CsAlMo2O8 (space group P-3m1)
functional: GGA-PBEsol
cell volume: 215.8 Å³
number of formula units Z: 1

PbSnSSe (space group P2/m)
functional: HSE
cell volume (8 atoms): 217.0 Å³